Calculated properties

| crystal | symmetry | method | remark | ΔE_f [eV/atom] | measured |
|---|---|---|---|---|---|
| Ti6CdCu2 | Fmmm | r²SCAN | - | -0.07 | - |
| rhombohedral Cd₂Ni₃Y₃N₂ | R3̄m, #166 | r²SCAN | - | -0.42 | - |
| tetragonal Cd₂PF | I4₁/amd, #141 | r2SCAN+rVV10 | - | -0.94 | - |
| hexagonal In₃CoY₃Ge₂ | P6̄2m, #189 | r²SCAN | - | -0.66 | - |
| La2Mg6Ag3 | P-62m | r²SCAN | - | -0.12 | - |
| cubic Ta₃HfC₄ | Pm3̄m, #221 | OFR2 | - | -0.84 | - |
| tetragonal In₂Au | P4/nmm, #129 | r²SCAN | - | -0.07 | In2Au (Fm-3m): formation enthalpy = -18 kcal/mol (298.15 K) |
| Heusler Pd₂YSb | - | r²SCAN | - | -0.89 | - |
| tetragonal Co₂NdB₂ | I4/mmm, #139 | r²SCAN | - | -0.46 | - |
| cubic Re₂VNb | Fm3̄m, #225 | PBEsol | - | -0.26 | - |
| cubic PtLi₂Sb | F4̄3m, #216 | r²SCAN | - | -0.73 | - |
| orthorhombic BiCdBa₂As | Cmc2₁, #36 | LDA | - | -0.96 | - |
| BaEuHgTe3 | Cmcm | r2SCAN+rVV10 | - | -1.41 | - |
| rhombohedral DyCe₃K₄S₈ | R3̄m, #166 | r2SCAN+rVV10 | - | -2.15 | - |
| monoclinic Sn₂Pb₂Te₂SSe | Cm, #8 | PBEsol | - | -0.39 | - |
| Bi3O4Cl | C2/c | r²SCAN | - | -1.35 | - |
| tetragonal FeIrScB₂ | I4̄m2, #119 | r²SCAN | - | -0.61 | - |
| monoclinic Ga₃CuK₂Se₆ | C2/c, #15 | r2SCAN+rVV10 | - | -0.94 | - |
| tetragonal ordered Sr₀.₅Ca₀.₅S₃ | P4̄, #81 | PET-OMAD-S (machine-learned potential) | - | -1.06 | - |
| monoclinic NiMg₂SbO₆ | P2₁/m, #11 | r2SCAN+U | - | -1.97 | - |
| rhombohedral Al₃Ga₄P₃Sb₄ | R3m, #160 | r²SCAN | - | -0.31 | - |
| trigonal TiCaTeO₆ | P312, #149 | r2SCANh | - | -2.45 | - |
| BeCd2SeTe2 | Imm2 | PBEsol | - | -0.38 | - |
| Mg5HgO6 | C2/m | r²SCAN | - | -2.43 | - |
| rhombohedral Bi₂Sc₃ | R3̄m, #166 | PET-OMat-S (machine-learned potential) | - | -0.44 | - |
| tetragonal Al₄Rh₃Ru | P4/mmm, #123 | PBEsol | - | -1.00 | - |
| trigonal Mg₃Rh₂ | P3̄m1, #164 | LDA | doubtful: it includes the strain energy of another functional's geometry | -0.26 | - |
| monoclinic Sn₂Pd₂Ba | C2/m, #12 | HSE06 | - | -0.83 | - |
| Sn2SbTe | I41/amd | r2SCAN+rVV10 | - | -0.12 | - |
| monoclinic Au₄Sr₃BaSi₄ | C2/m, #12 | SevenNet-l3i5 (machine-learned potential) | - | -0.62 | - |
| orthorhombic Ga₄Pd₄La₃ | Immm, #71 | r²SCAN | - | -0.88 | - |
| inverse Heusler Ti2FeGa | F-43m | BLYP | doubtful: it includes the strain energy of another functional's geometry | -0.08 | - |